DFT results

Experiment gives Tl2O3 (Ia-3) an optical gap of 1.6 eV.
Q: What does HSE give for Tl2O3 in R-3?
A: The calculated electronic band gap is 0.16 eV.

Q: What does r2SCAN-L give for ZrTiRh in P4/nmm?
A: The atomic volume is 17.4 Å³/atom.